When melt-quenched amorphous Co$_{53}$Fe$_{27}$Hf$_{14}$Si$_6$ is calculated with r²SCAN (remark: a learned potential made the glass), the phonon heat capacity C$_v$(100 K) in the harmonic approximation is 0.193 J g⁻¹ K⁻¹, the phonon heat capacity C$_v$(150 K) in the harmonic approximation is 0.255 J g⁻¹ K⁻¹, the phonon heat capacity C$_v$(200 K) in the harmonic approximation is 0.287 J g⁻¹ K⁻¹, the phonon heat capacity C$_v$(250 K) in the harmonic approximation is 0.304 J g⁻¹ K⁻¹, the phonon heat capacity C$_v$(300 K) in the harmonic approximation is 0.315 J g⁻¹ K⁻¹ and the phonon heat capacity C$_v$(400 K) in the harmonic approximation is 0.326 J g⁻¹ K⁻¹. We ran r²SCAN on a dilute Ag solute in Ba2Mn3Sb2O2 in I4/mmm (remark: it replaces Mn) and found that its heat of solution ΔH$_{sol}$ at the solubility limit is 0.03 eV and its ΔV is -2.6 Å³ per solute atom. We ran PBEsol on Ca2Y8Th2C15 in P2/m and found that its crystal density is 5.51 g/cm³, its energy above the convex hull of competing phases is 44 meV per atom and its electronic density of states at the Fermi level N(E$_F$) is 0.40 per eV per atom. We ran r²SCAN on AlIn$_2$MgSr in I$\bar{4}$m2 and found that its elastic constant C$_{11}$ is 84.0 GPa, its elastic constant C$_{12}$ is 25.4 GPa, its elastic constant C$_{13}$ is 23.5 GPa, its elastic constant C$_{33}$ is 98.9 GPa, its elastic constant C$_{44}$ is 36.8 GPa and its elastic constant C$_{66}$ is 28.2 GPa. We ran r²SCAN on Y6MgSn2S14 in P3 and found that its elastic constant C$_{15}$ is -0.7 GPa. We ran r²SCAN on Ga$_6$NbTi in P4/mmm and found that its colour parameter L* is 78, its CIE 1976 a* coordinate is -1, its b* coordinate in CIELAB colour space is -5 and its colour coordinate C* (CIELAB) is 5. When a Fe interstitial defect in glassy Si$_{0.4}$N$_{0.4}$O$_{0.2}$ is calculated with HSE06 (remark: this method failed its lab check in oxides; a learned potential made the glass), the σ of ε(+2/+1) − E$_{VBM}$ over sites is 0.44 eV, the σ of ε(+1/0) − E$_{VBM}$ over sites is 0.48 eV and the σ of ε(+2/0) − E$_{VBM}$ over sites is 0.30 eV. We ran r2SCAN+rVV10 on glassy Zr$_{0.36}$Hf$_{0.34}$La$_{0.3}$O$_{1.85}$ (remark: a learned potential made the glass) and found that its mass per unit volume is 6.941 g/cm³, its E is 116.280 GPa, its average cation coordination number is 6.510, its average bond length is 2.246 Å and its ΔE$_f$ is -3.718 eV/atom. We ran r²SCAN on HfNbGe in Pnma and found that its resistivity–mean free path product along the worst axis is 27.5 ×10⁻¹⁶ Ω m². When the As$_2$GeSe$_4$(0001) surface in R$\bar{3}$m (outermost layer Se, subsurface As) is calculated with r2SCAN+rVV10, the cleavage energy E$_{cl}$ is 21.0 meV Å⁻² and the tensile surface stress τ averaged over in-plane directions is 0.1 N/m. We ran DD-r2SCANH with spin-orbit coupling on SrCaMgAs2 in Cmc21 and found that its theoretical band gap is 1.83 eV. When MnZrSe3 in P21/m (at 600 K) is calculated with r2SCAN+rVV10, the 3rd-order/2nd-order force ratio in percent for thermal displacements with classical statistics is 28, the percent 4-phonon contribution to τ⁻¹ of heat-carrying phonons is 23 and the tunnelling contribution as a percentage of thermal conductivity is 27. We ran r2SCAN+rVV10 on K$_2$Se$_2$Te in Cmc2$_1$ and found that its bulk modulus B is 20 GPa. When the (110) surface of Mg2SeTe in I-42d (4.4 Å film) is calculated with r2SCAN+D4, the surface electron affinity (EA) is 2.87 eV. We ran r2SCAN+U on F$_4$Na$_2$OV in C2/c and found that its elastic constant C$_{46}$ is 1.8 GPa. We ran HISS on Gd$_3$InO$_6$ in Cmc2$_1$ and found that its theoretical largest energy gap near the Fermi level is 4.888 eV, its theoretical E$_{LUMO}$ − E$_{HOMO}$ is 4.888 eV and its max. atomic spin moment m$_s$ is 6.937 Bohr magnetons. When pyrope (Al$_2$Mg$_3$O$_{12}$Si$_3$) is calculated with vdW-DF3-opt2, the theoretical minimum direct band gap is 5.17 eV. As measured, Al2Mg3O12Si3 (Ia-3d) has a band gap of 8.7 eV (pyrope, 300 K, normal-incidence specular reflectance). When Er on the Ag site in Ag$_2$MgSSe$_3$Si in Cm (at the chemical potential limit most favorable to the defect) is calculated with r2SCAN with HSE06 band edges (remark: further charges may be stable), the formation energy ΔE$_f$ with the Fermi level at the center of the bandgap is 2.45 eV. When As$_2$Mn$_5$Pt in P$\bar{4}$m2 is calculated with r2SCAN+rVV10, the E(lowest collinear) − E(noncollinear) is 0.0 meV per magnetic atom, the energy gain of noncollinear order at fixed geometry is 0.0 meV per magnetic atom, the energy gain of noncoplanar order over the lowest coplanar or collinear state is 0.0 meV per magnetic atom, the energy gain of the lowest magnetic state found (collinear or noncollinear) over the trial's own order is 0.0 meV per magnetic atom, the resultant moment per magnetic site with spin orientations relaxed is 0.00 Bohr magnetons and the magnetization allowing for noncollinear spins is 0.00 T. We ran r2SCAN+rVV10 on YPSe2S2 in P-1 and found that its average partial charge on yttrium by Bader partitioning is 2.00 e, its average partial charge on phosphorus by Bader partitioning is 0.98 e, its average partial charge on selenium by Bader partitioning is -0.57 e and its average partial charge on sulfur by Bader partitioning is -0.92 e. We ran r²SCAN on ScTi6Ge4 in R-3m and found that its density of states at the Fermi level is 0.72 per eV per atom. We ran r2SCAN+rVV10 on C$_{22}$H$_{18}$O$_6$ in C2 and found that its m$_e$* along b is 9.8 mₑ and its m$_e$* along c is 11 mₑ. We ran r²SCAN on a neutral vacancy on the Br sublattice in Br$_3$ClFr$_4$ in Pm$\bar{3}$m (32-atom supercell) and found that its average outward displacement of the defect's nearest neighbors is -0.004 Å and its largest atomic shift in the host crystal is 0.004 Å. We ran HSE06 on tetragonal EuSiN2 in No. 122 and found that its theoretical band gap is 2.59 eV. We ran PBEsol on TaTi$_4$Tl$_3$ in Cmmm and found that its volume per atom is 18.3 Å3/atom. We ran HSE06 on a slab cut parallel to the (010) plane of BaIn$_5$Rh$_2$ (thickness ≈ 8 Å, indices referred to the ordered cell, Zn substituted for the outermost In) and found that its E$_{vac}$ − E$_F$ is 3.76 eV. When Ba$_2$MgO$_6$Rh in Fm$\bar{3}$m is calculated with r²SCAN, the Curie–Weiss temperature is -243 K. We ran r²SCAN on AgAl$_5$S$_8$ in F$\bar{4}$3m and found that its modulus of rigidity (G) is 36 GPa and its E is 97 GPa. When V on Al's site in amorphous AlN (mean over sites, Fermi level at the valence band's top, against bcc V and fcc Al) is calculated with r²SCAN (remark: the same calculation in HSE06 failed its lab check in oxides; a learned potential made the glass), the E$_f$ (q = +2) is 0.18 eV, the E$_f$ (q = +1) is 0.42 eV, the E$_f$ (q = 0) is 1.55 eV and the E$_f$ (q = -1) is 4.29 eV. We ran r²SCAN on crystalline HfLu/a-ZrO$_2$, interfacial oxygen 4.5 nm⁻² (remark: a learned potential made the glass) and found that its work function Φ of the detached electrode is 3.464 eV and its work per unit area to separate the interface without relaxation is 4.895 J m-2. When PdSn11S24 in R-3 is calculated with HSE06+D3, the volume per atom is 21.4 Å3/atom. We ran r2SCANh+SOC on Ca2CdIBr5 in Cm and found that its theoretical band gap is 3.74 eV.